DFT results

EAM (force field) gives rhombohedral WAu₄ [R3̄m, #166] a volume of 17.2 Å³ per atom.
PBE0 gives Hf on Al's site next to Sc on Al's site in wurtzite AlN [P63mc] a (1+/0) level relative to the valence band maximum of 4.81 eV and a (0/1−) level relative to the valence band maximum of 5.58 eV.
DFT (r2SCAN) gives hexagonal YCuSi [P6̄m2, #187] an electric field gradient V_zz at Y of -1.17 ×10²¹ V/m², an Y quadrupolar asymmetry parameter η_Q of 0.00, an electric field gradient V_zz at Cu of 3.71 ×10²¹ V/m², a Cu quadrupolar asymmetry parameter η_Q of 0.00, a modulus of the copper nuclear quadrupole coupling e²Qq/h of 19.7 MHz and a highest nuclear quadrupole resonance frequency of copper of 9.86 MHz.
r2SCAN with HSE06 band edges gives Sn vacancy in SrCaSn [Pnma] (remark: further charges may be stable) a zero-phonon line (ZPL) for hole capture at q = +1 of 0.39 eV, a structural relaxation energy after a defect of charge +1 captures a hole of 0.19 eV, a mean energy of the phonons coupled to hole capture by a centre of charge +1 of 19 meV, a Huang–Rhys factor S (lower bound, hole capture, q = +1) of 10.0 and a ΔE_b (classical, nonradiative hole capture, q = +1) of 0.05 eV.
DFT (r2SCAN) gives rhombohedral Mg₂CoCr₃S₈ [R3̄m, #166] (at 300 kelvin) a cutoff frequency for 50% of the phonon heat transport in 100 nm grains of 94 cm⁻¹ and a cutoff frequency for 90% of the phonon heat transport in 100 nm grains of 231 cm⁻¹.
DFT-LDA predicts that Rh substituting for In (RhIn) in trigonal InSiTe₃ [P3̄1m, #162] (site fraction 1/6) (remark: doubtful: it includes the strain energy of another functional's geometry) has a substitution energy E_sub of -0.28 eV.
HISS gives ScAgCuIn [F-43m] a calculated band gap E_g of 0.00 eV.
DFT (r2SCAN) gives rhombohedral Sc₄HfN₄ [R3̄m, #166] an EPC constant λ of 0.37, a proportion of the total e-ph coupling strength λ carried by the three lowest-lying branches of 8 %, a superconducting transition temperature of 0.40 K, a T_c (anisotropic) of 0.46 K, a critical temperature T_c estimated with McMillan's equation of 0.47 K and an Allen–Dynes T_c of 0.48 K.